{"formula": "SrLa", "sg": "#129", "xc": "r²SCAN", "cohesive energy [eV/atom]": 2.80, "theoretical density [g/cm^3]": 4.02}